{"formula": "monoclinic Ta2MnCa2O8", "sg": "C2/c", "xc": "r²SCAN+U", "effective mass of electrons [m_0]": 5.70}
{"formula": "tetragonal Pt4CrSr2Ge3", "sg": "P-4m2", "xc": "r2SCAN", "modulus of rigidity [GPa]": 22.3, "Young's modulus [GPa]": 62.7, "Poisson's ratio": 0.40, "theoretical density [g/cc]": 10.4, "B [GPa]": 108, "universal anisotropy index A^U": 11}
{"formula": "trigonal BiTiHfP", "sg": "P-3m1", "xc": "r2SCAN", "volume-specific absorption cross-section σ_abs/V of a small sphere in H₂O (400–700 nm) [μm²/μm³]": 12, "volume-specific absorption cross-section σ_abs/V of a small sphere in H₂O (700–1350 nm) [μm²/μm³]": 5.2}
{"formula": "tetragonal Al3V5", "sg": "I4/mmm", "xc": "r2SCAN", "interband part of Im ε(ω) at a photon energy of 0.5 eV": 67, "interband part of Im ε(ω) at a photon energy of 0.75 eV": 49, "interband part of Im ε(ω) at a photon energy of 1 eV": 36, "interband part of Im ε(ω) at a photon energy of 1.25 eV": 32, "interband part of Im ε(ω) at a photon energy of 1.5 eV": 28, "interband part of Im ε(ω) at a photon energy of 2 eV": 23}
{"formula": "tetragonal MgBa2H2O2", "sg": "I4/mmm", "xc": "HSE06", "computed E_gap [eV]": 4.3}
{"formula": "triclinic Cr5Sr3Ba3O15", "sg": "P1", "xc": "PBE+U", "volume per atom [Å^3/atom]": 15}
{"formula": "cubic Rb2FrSb", "sg": "Fm-3m", "xc": "r²SCAN+rVV10", "n(Rb 4p) per atom summed over filled states": 6.0, "mean energy of the filled rubidium 4p states measured from the valence band edge [eV]": -12.28, "n(Sb 5s) per atom summed over filled states": 1.8, "mean energy of the filled antimony 5s states measured from the valence band edge [eV]": -7.20, "n(Sb 5p) per atom summed over filled states": 4.8, "mean energy of the filled antimony 5p states measured from the valence band edge [eV]": -0.39}
{"formula": "VMnRuAl", "sg": "F-43m", "xc": "r2SCAN", "modulus of rigidity [GPa]": 106, "Young's modulus [GPa]": 261, "Poisson's ratio": 0.23, "theoretical density [g/cc]": 7.50, "B [GPa]": 161, "universal anisotropy index A^U": 0.23}
{"formula": "alpha-quartz germanium(IV) oxide", "case": "F-vacancy pair (F_{O}–V_{Ge})", "xc": "HSE06", "remark": "F_O–v_Ge can rearrange into a lower defect", "total magnetic moment in charge state 0 [μB]": 1, "total magnetic moment in charge state -1 [μB]": 0}
{"formula": "a-Al0.25Hf0.125O0.625", "case": "Bi substitutional on Al", "xc": "HSE06", "remark": "this method missed its lab check; a learned potential made the glass", "trap level σ over sites (vertical transition +2 → +1, energies from Ev) [eV]": 0.28, "trap level σ over sites (vertical transition +1 → +2, energies from Ev) [eV]": 0.36, "trap level σ over sites (vertical transition +1 → 0, energies from Ev) [eV]": 0.35, "trap level σ over sites (vertical transition 0 → +1, energies from Ev) [eV]": 0.43, "trap level σ over sites (vertical transition -1 → 0, energies from Ev) [eV]": 0.53}
{"formula": "alpha-aluminum(III) oxide", "sg": "R-3c", "case": "at 600 K", "xc": "r2SCAN", "50% thermal conductivity accumulation frequency [cm⁻¹]": 187, "90% thermal conductivity accumulation frequency [cm⁻¹]": 468}
{"formula": "monoclinic methane (CH4)", "sg": "C2/c", "case": "at 8 GPa", "xc": "HSE06+D3", "volume per atom [Å^3/atom]": 6}
{"formula": "cinnabar cadmium(II) telluride", "xc": "rMS-RPBEl", "computed E_gap [eV]": 0.2, "experimental value": "CdTe (F-43m): band gap = 1.47 eV (300 K)"}
{"formula": "Eu3SnZnTe5", "sg": "R3m", "case": "+1.5% biaxial strain in the (0001) plane", "xc": "r2SCAN", "largest single-site spin moment (m_max) [μB]": 6.938, "energy relative to the unstrained structure [meV atom⁻¹]": 2.639, "mean in-plane stress (negative in compression) [GPa]": 0.869}
{"formula": "tetragonal ThSrP2S8", "sg": "P4_2/mbc", "xc": "r²SCAN+rVV10", "S c-axis RMS displacement at 298 K [Å]": 0.117, "root mean square atomic displacement (S, ⊥ c, 298 K) [Å]": 0.123}
{"formula": "orthorhombic strontium dioxide (SrO2)", "sg": "Pnma", "xc": "r2SCAN", "me* (DOS) [m_0]": 1.7, "NC (300 K) [per cm³]": 5.6e+19, "spacing of the two lowest CBs [eV]": 0.00, "hole effective mass [m_0]": 1.6, "hole DOS effective mass [m_0]": 3.4, "valence-band effective DOS at 300 K [per cm³]": 1.6e+20}
{"formula": "tetragonal SnZn4Ag3Ba2", "sg": "P-4m2", "xc": "r2SCAN", "second-order elastic constant C11 [GPa]": 76.8, "second-order elastic constant C12 [GPa]": 27.5, "second-order elastic constant C13 [GPa]": 47.2, "second-order elastic constant C33 [GPa]": 67.6, "second-order elastic constant C44 [GPa]": 15.7, "second-order elastic constant C66 [GPa]": 8.2}
{"formula": "monoclinic AsS2", "sg": "P2_1", "case": "Co-for-S substitution (Co_{S}) (site 3 of 8), 1 in 16", "xc": "DD-PBE0", "computed maximum gap around the Fermi energy [eV]": 1.479, "computed gap between the highest occupied and lowest unoccupied levels [eV]": 1.479, "net spin magnetisation per cell [μB]": 1, "largest single-site spin moment (m_max) [μB]": 1.335}
{"formula": "Pb3ZnSeTe3", "sg": "Cm", "xc": "MACE-MPA-0 (machine-learned potential)", "incompressibility [GPa]": 17}
{"formula": "orthorhombic CoAsTe", "sg": "Pmn2_1", "xc": "r2SCAN", "CIE L*": 78, "a* value": 0.00, "CIELAB yellow-blue coordinate b*": -1, "CIELAB chroma": 1}
{"formula": "tetragonal Li2KRbSe2", "sg": "P4mm", "xc": "r²SCAN+D3(BJ)", "remark": "without LO-TO splitting", "highest optical phonon frequency at Γ [cm⁻¹]": 373}
{"formula": "CuGaTeS", "sg": "Cc", "xc": "r2SCAN", "maximum Pockels coefficient r_max [pm/V]": 6.57, "largest product of the cubed refractive index and the Pockels coefficient [pm/V]": 195, "highest n³r normalized by the relative permittivity in the field direction [pm/V]": 16.0}
{"formula": "trigonal ScLaRb2S4", "sg": "P-3m1", "xc": "PBEsol", "ε(0)": 16}
{"formula": "tetragonal Cd3Hg2SeS4", "sg": "I-4m2", "case": "(1110) facet, Cd3Hg2SeS4 termination above Cd3Hg2SeS4", "xc": "r²SCAN+rVV10", "E_surf [J/m²]": 0.5}
{"formula": "rhombohedral ZnHg2Cd2Se5", "sg": "R3m", "case": "+2.4% biaxial strain in the (10-10) plane", "xc": "r2SCAN", "lattice strain Δd/d0 of the (10-10) planes [%]": -2.583}
{"formula": "monoclinic Li3H3I2ClBr3", "sg": "Cm", "case": "-0.5% biaxial strain in the (001) plane", "xc": "r2SCAN", "lowest optical phonon frequency at Γ (imaginary shown as negative) [cm⁻¹]": 29.37, "mean electronic dielectric constant ε∞": 2.823, "isotropically averaged refractive index n(λ → ∞)": 1.680}
{"formula": "monoclinic NpScLi2Se4", "sg": "P2/m", "xc": "r2SCAN", "valence-band effective DOS at 300 K [per cm³]": 2.6e+19, "separation of the two highest valence bands in the VBM spin channel [eV]": 0.21, "energy separation between the spin-up and spin-down valence-band maxima [eV]": 1.63}
{"formula": "La4Se3", "sg": "R-3m", "xc": "r²SCAN+rVV10", "magnetic moment per atom [μB per atom]": 0.0}
{"formula": "tetragonal AlZn2Hf", "sg": "P4/mmm", "xc": "Eliashberg theory (on r²SCAN's linear response, with PBEsol's spin-orbit correction)", "γ (r2SCAN, with SOC correction if any) [mJ/(mol K²)]": 3.14, "anisotropic Eliashberg Tc (r2SCAN, with any spin-orbit correction) [K]": 0.0, "λe-ph": 0.23, "isotropic Eliashberg Tc (r2SCAN, SOC-corrected where applicable) [K]": 0.0, "r2SCAN λ⟨ω²⟩ with spin-orbit correction where applied [meV²]": 88, "ω_log [meV]": 16.2}
{"formula": "monoclinic CuSe2O4As2F12", "sg": "C2", "xc": "r²SCAN shifted to the HSE06 gap", "direct-transition absorption onset at α = 1 × 10⁴ cm⁻¹ [eV]": 3.99, "computed energy difference ΔE (absorption onset minus band gap) [eV]": 0.09, "direct-transition absorption onset at α = 10 × 10⁴ cm⁻¹ [eV]": 5.35, "α_dir(589 nm) [per μm]": 0.00, "ideal PCE at 0.5 μm absorber thickness (direct transitions only) [%]": 0.0}
{"formula": "ZrCoBC", "sg": "P4/nmm", "xc": "r2SCAN", "B [GPa]": 242}
{"formula": "monoclinic ZrY2LaN4", "sg": "P2/m", "xc": "r2SCAN", "EFG Vzz (La) [×10²¹ V/m²]": -11.8, "asymmetry parameter η of the La EFG tensor": 0.03, "magnitude of the La quadrupole coupling constant [MHz]": 58.5, "frequency of the uppermost La NQR line [MHz]": 12.5, "EFG Vzz (Zr) [×10²¹ V/m²]": -4.58, "asymmetry parameter η of the Zr EFG tensor": 0.23}